DFT results

We ran r2SCAN on LaY7Sc2 in Immm and found that its formation energy is 0.07 eV per atom.